* Eu2 F3 H1 (P4/nmm): DFT (r2SCAN) (remark: the magnetic order is undecided) net magnetic moment 14.00 μB/formula unit